formula	symmetry	case	functional	remark	result
Bi2O10Te3	No. 15	-	MACE-MPA-0 (machine-learned potential)	doubtful: it relaxed to a cell whose proportions differ from the given one's by over 8%	shear modulus (Hill average) 15.83 GPa; Young's modulus (Hill average) 38.97 GPa; Poisson's ratio (Hill average) 0.231; longitudinal speed of sound in a polycrystal 2.738 km/s; transverse speed of sound in a polycrystal 1.619 km/s; elastic Debye temperature 205.2 K
DyPd2Ge2	I4/mmm	-	r²SCAN	-	shear modulus 39.2 GPa; Young's modulus 107 GPa; Poisson ratio 0.36; density 9.56 g/cm³; hydrostatic bulk modulus 124 GPa; universal anisotropy index 0.33
In5Sr2Zn3	No. 115	-	r²SCAN	-	colour CIELAB (L*) 83; colour CIELAB (a*) 4; colour CIELAB (b*) -3; colour CIELAB (C*) 5
(1 1 0) Al2GaY6 surface	No. 71	2 Ga termination above Y	r²SCAN	-	work function 3.74 eV
AsPSr2Zn	No. 36	-	r²SCAN+rVV10 and r²SCAN	-	mean longitudinal polar phonon 27 meV
Ag2C2O6Tl	No. 2	-	r²SCAN	-	nearest neighbours (C–O) 1.27 Å; nearest neighbours (Ag–O) 2.14 Å; nearest neighbours (Tl–O) 2.78 Å
Cu3MnO14V4	No. 1	-	r²SCAN+U	-	mean electron mass 7.90 electron masses
Fm-3m HfC(100) on I-42m Cu2HgSiTe4(001)	-	-	r²SCAN+rVV10	-	shortest distance across 1.92 Å; interface dipole -0.18 eV
Nb2Te	C2/m	-	r²SCAN	-	density 7.81 g/cm³; energy above competing phases 123 meV/atom; cohesive energy 5.27 eV/atom; states at Fermi level 0.60 per eV per atom
BrCl4Cs2IS	No. 107	-	r²SCAN	-	lowest optical phonon at the zone centre (negative if imaginary) 38.18 cm⁻¹
Ag2Mg	No. 63	-	r²SCAN	-	resistivity times mean free path along worst axis 11.2 ×10⁻¹⁶ Ω m²
TiMoRh6	P4/mmm	-	r²SCAN	-	mean Bader charge (Ti) 1.56 e; mean Bader charge (Mo) 1.05 e; mean Bader charge (Rh) -0.43 e